First-principles data

VFeP in Pnma | PBEsol+DMFT | Sommerfeld coefficient γ: 3.606 mJ/(mol K²)
PbBi$_{2}$MgO$_{8}$ (lead bismuth magnesium oxide) in P-1, no. 2 | r2SCAN, harmonic, at constant volume | harmonic phonon specific heat C$_{ph}$ at 298 K using the r2SCAN functional: 236 J/(mol K)
Rh2TiGa in I4/mmm | DFT-r2SCAN | distance to the convex hull: 0.0 meV/atom | cohesive energy of the solid: 5.55 eV per atom | Fermi-level density of states: 0.27 per eV per atom | band value of the electronic specific heat coefficient: 2.56 mJ/(mol K²) | D$_{calc}$: 9.57 g cm⁻³
Ba-Bi compound BaBi in C2/m, no. 12 | PET-OMAD-S (machine-learned potential) | softest optical mode frequency at q = 0 (negative if unstable): 33.95 cm⁻¹ | mean coefficient of linear thermal expansion at T = 300 K: 20.57 ×10⁻⁶ K⁻¹ | thermodynamic Grüneisen parameter γ$_{th}$ at 300 K: 1.552 | Cp (300 K): 50.84 J/(mol K) | standard entropy at 298.15 K: 111.62 J/(mol K)
Ca-Pt-Ga compound Ca$_{2}$Pt$_{3}$Ga in R-3m, no. 166 | DFT-r2SCAN | distance to the convex hull: 0.0 meV/atom | cohesive energy of the solid: 5.06 eV per atom | Fermi-level density of states: 0.38 per eV per atom | band value of the electronic specific heat coefficient: 5.34 mJ/(mol K²) | D$_{calc}$: 11 g cm⁻³ | formation enthalpy with spin-orbit coupling: -1.021 eV per atom
Mg2Pd3Zn in Cmmm | DFT-r2SCAN | distance to the convex hull: 6 meV/atom | cohesive energy of the solid: 3.55 eV per atom | Fermi-level density of states: 0.24 per eV per atom | band value of the electronic specific heat coefficient: 3.42 mJ/(mol K²) | D$_{calc}$: 7.97 g cm⁻³
Sr-Mg-Au-Al compound Sr$_{2}$Mg$_{3}$Au$_{4}$Al in P-4m2, no. 115 | DFT-r2SCAN | distance to the convex hull: 47 meV/atom | cohesive energy of the solid: 3.23 eV per atom | Fermi-level density of states: 0.43 per eV per atom | band value of the electronic specific heat coefficient: 10.1 mJ/(mol K²) | D$_{calc}$: 7.62 g cm⁻³ | formation enthalpy with spin-orbit coupling: -0.641 eV per atom
Ca-Pt-In-Sn compound Ca$_{3}$PtIn$_{3}$Sn$_{2}$ in P-62m, no. 189 | DFT-r2SCAN | distance to the convex hull: 0.0 meV/atom | cohesive energy of the solid: 3.59 eV per atom | Fermi-level density of states: 0.26 per eV per atom | band value of the electronic specific heat coefficient: 5.49 mJ/(mol K²) | D$_{calc}$: 6.58 g cm⁻³ | formation enthalpy with spin-orbit coupling: -0.737 eV per atom